crystal, symmetry, system, theory, remark, result
Na2LiRhCl6, R3, -, PET-OMat-S+D3(BJ) (machine-learned potential), -, lowest optical-branch frequency at the BZ center (negative for an imaginary mode) 63.63 cm-1
Ag3CuF7, Cm, -, r2SCAN, without LO-TO splitting, highest optical phonon frequency at Γ 462 cm-1
Zr8Al2C3N3, P-3m1, -, r2SCAN, -, cell volume per atom 14.8 Å³ per atom
C5H6N2S5, P-1, -, r2SCAN+D3(BJ), -, cell volume per atom 13.9 Å³ per atom
Al2SeO6, Pnnm, p-type conduction, r2SCAN + spin-orbit coupling, -, thermopower S with 1e+18 carriers/cm³ at 600 K 677 μV/K; thermopower S with 1e+19 carriers/cm³ at 600 K 479 μV/K; thermopower S with 1e+20 carriers/cm³ at 600 K 284 μV/K; thermopower S with 1e+21 carriers/cm³ at 600 K 114 μV/K
SnSe2, I-42d, -, r2SCAN and r2SCAN+rVV10, signs depend on the cell's orientation, 41 component of the linear electro-optic tensor r -11.5 pm/V; 63 component of the linear electro-optic tensor r -8.28 pm/V
Na2PuAgSb2, Pmc21, -, r2SCAN+rVV10, -, modulus of the Pu atomic spin moment with SO coupling 4.80 Bohr magnetons
LaHBr2, P63/mmc, at a temperature of 300 K, r2SCAN+rVV10, -, ω at 50% κ_ph accumulation 45 cm-1; ω at 90% κ_ph accumulation 105 cm-1
Cs3Mo6O2(PO4)2(P2O7)4, P-1, -, HSE06, -, calculated band gap in one spin channel 5.01 eV
ZnMnSiO5, P-1, -, r2SCAN+U, -, per-atom electron population of the occupied O(2p) states 5.1; centre of gravity of the occupied O 2p states with respect to the top of the valence band -3.14 eV
Mg2TaMoO6, R3, at a temperature of 600 K, r2SCAN+U, -, phonon frequency below which 50% of the heat is carried for a grain size of 100 nm 78 cm-1; phonon frequency below which 90% of the heat is carried for a grain size of 100 nm 196 cm-1
Y4ScCu5, P4/mmm, -, r2SCAN, "metallic, and in good metals electrons carry most of the heat", B/G 2.02; speed of sound (longitudinal) 4.66 km/s; shear-wave speed c_s 2.54 km/s; Debye velocity 2.84 km/s; Θ_D 311 K; minimum lattice thermal conductivity 0.74 W/(m K)
Ta5VRh2, P-4m2, -, r2SCAN, "metallic, and in good metals electrons carry most of the heat", B/G 2.04; speed of sound (longitudinal) 5.15 km/s; shear-wave speed c_s 2.80 km/s; Debye velocity 3.13 km/s; Θ_D 366 K; minimum lattice thermal conductivity 0.93 W/(m K)
In0.25Cu1.75O, Pn-3m, random substitutional alloy, HSE06, "The cell didn't keep the structure that is given, since its atoms lie 0.33 Å (rms) from their sites and it was strained by 4%, so its values are those of a distorted form", calculated VBM–CBM gap 0.74 eV
YAu2, I4/mmm, -, PBEsol + spin-orbit coupling, -, ħω_p 4.7 eV; root mean square electron velocity on the Fermi surface 0.69 ×10⁶ m/s; ω_log 9.7 meV; root-mean-square phonon energy ħω_2 weighted by electron–phonon coupling 13 meV; product λ⟨ω²⟩ of electron-phonon coupling strength and mean-square phonon energy 35 meV²; phonon energy at which the cumulative electron-phonon coupling λ(ω) reaches half its total 8.7 meV
LaYCu2O2Se2, P4mm, -, r2SCAN, -, powder d_eff 4.42 pm/V; maximum SHG coefficient d for parallel pump and harmonic polarizations 5.23 pm/V; Miller's delta 0.019 pm/V